- rock-salt nickelous oxide, temperature: 300: r2SCAN+U (remark: without scattering by spins) lattice thermal conductivity in its best direction at 300 K by the Boltzmann equation in r2SCAN+U 42.02 W/(m K), mean lattice thermal conductivity with one isotope of each element at 300 K by the Boltzmann equation in r2SCAN+U 43.73 W/(m K), lattice thermal conductivity along a at 300 K by the Boltzmann equation in r2SCAN+U 42.02 W/(m K), lattice thermal conductivity along b at 300 K by the Boltzmann equation in r2SCAN+U 42.02 W/(m K), lattice thermal conductivity along c at 300 K by the Boltzmann equation in r2SCAN+U 42.02 W/(m K); vs expt.: thermal conductivity 0.4 W/(cm K) (273 K), thermal conductivity 20 W/(m K) (ceramic, 300 K, 11.5% porosity)